Crystal & Space group & Case & Functional & Result \\
\hline
cubic ZrP2O7(100) slab & Pa-3, no. 205 & O termination above P & r²SCAN & γ_surf 0.85 J/m^2 \\
Hf2NiN2 & I4/mmm, no. 139 & - & r²SCAN & shear modulus 152 GPa; Young's modulus (Y) 382 GPa; negative ratio of transverse to axial strain 0.25; theoretical density 12.6 g cm⁻³; incompressibility K 258 GPa; A_U 0.25 \\